Computed values

- (100) η-carbide-type W₃Fe₃N surface, top layer half a layer of Fe₂N₂, then 2 Fe: r2SCAN E_vac − E_F 4.32 eV
- LiCmTiO₄ (P4/nmm, #129): r2SCAN absolute local spin moment on curium including SOC 6.17 μ_B
- BaZnTe2O7 (Ama2), C on O's site, site 4b at 0.25 0.48 0.97: r²SCAN with HSE06 band edges (remark: further charges may be stable) E(4+/3+) - E_VBM 1.36 eV, E_CBM - E(4+/3+) 2.21 eV, E(3+/2+) - E_VBM 1.45 eV, E_CBM - E(3+/2+) 2.13 eV, E(2+/0) - E_VBM 2.25 eV, E_CBM - E(2+/0) 1.32 eV
- (111) BaCaFeF₇ surface (P2/c, #13), top layer F, then 3 F: r²SCAN+U energy of occupied surface states above the valence band maximum 0.38 eV, unoccupied surface-state position below the conduction band edge 0.30 eV, isotropic surface stress f (tensile positive) 0.8 N/m